{"compound": "NaBaBr3", "space_group": "Pnma", "method": "DFT-r2SCAN", "unit-cell volume (20 atoms) [Å³]": 647.8}
{"compound": "orthorhombic Cs7BiTe (cesium bismuth telluride)", "space_group": "No. 38", "method": "r²SCAN+rVV10", "volume of the unit cell (18 atoms) [Å³]": 1153}
{"compound": "orthorhombic HfZr2Pt4Ge4 (hafnium zirconium platinum germanide)", "space_group": "No. 71", "method": "HISS", "conventional cell volume [Å³]": 370.9, "number of formula units Z": 2, "volume per atom [Å³]": 16.86}
{"compound": "BiAlS3", "space_group": "Ama2", "method": "r²SCAN+rVV10", "conventional cell volume (Z = 4) [Å³]": 513.4}
{"compound": "Hf3Fe2Cu", "space_group": "P4/mmm", "method": "DFT-r2SCAN", "conventional cell volume (6 atoms) [Å³]": 94.32}
{"compound": "cubic NbRuBi intermetallic", "space_group": "No. 216", "method": "rSCAN", "unit cell volume (Z = 4) [Å³]": 246.3, "volume per atom [Å³]": 20.53}
{"compound": "cubic Mo6AlGa intermetallic", "space_group": "No. 200", "method": "DFT-PBE", "unit cell volume [Å³]": 122.3, "number of atoms in the cell": 8}
{"compound": "orthorhombic Y6Ru5Ag intermetallic", "space_group": "No. 71", "method": "DFT-PBEsol", "volume of the conventional unit cell (24 atoms) [Å³]": 467.0}
{"compound": "tetragonal FeSbO4", "space_group": "No. 109", "method": "DFT-HSE06", "unit cell volume (Z = 4) [Å³]": 263.9, "volume per atom [Å³]": 10.99}
{"compound": "orthorhombic Sn4SSe2Te", "space_group": "No. 47", "method": "DFT-r2SCAN", "conventional cell volume [Å³]": 222.7, "number of formula units Z": 1}
{"compound": "tetragonal AgZn3 intermetallic", "space_group": "No. 139", "method": "optB86b-vdW", "conventional cell volume [Å³]": 120.6, "number of formula units Z": 2}
{"compound": "monoclinic BiSbTe2Br2", "space_group": "No. 6", "method": "HSE06+D3", "volume of the unit cell (6 atoms) [Å³]": 206.8}